DFT results

Formula	Symmetry	Functional	Remark	E_f [eV/atom]
Ti₂RhCu₃	Fddd	DFT (r2SCAN)	-	-0.26
LuTaO₄ (lutetium orthotantalate)	Cmc2₁	OFR2	doubtful: it includes the strain energy of another functional's geometry	-3.23
tetragonal diruthenium trisilicide	P4̄c2	DFT (r2SCAN)	-	-0.60
SrMnAl₄	Pmma	DFT (r2SCAN)	-	-0.22
LiEu4Ti3O12	P-1	DFT (r2SCAN)	-	-3.29
Pt5S5O3	Cm	DFT (r2SCAN)	-	-0.35
Zr₂Se₃Te	P6̄m2	rMS-RPBEl	doubtful: it includes the strain energy of another functional's geometry	-1.07
SrCaCu₄O₆	P2₁/m	SevenNet-l3i5 (machine-learned potential)	-	-1.34
Rb₃Sn₄Br₁₂	Im3̄	r2SCAN+rVV10	-	-1.17
Ca₂IrZnO₆	R3	DFT (PBEsol)	-	-1.85
CaSnSb₂O₈	Cmmm	DFT (PBEsol)	-	-1.85
HfZr₆In	P6̄m2	mBEEF	doubtful: it includes the strain energy of another functional's geometry	-0.12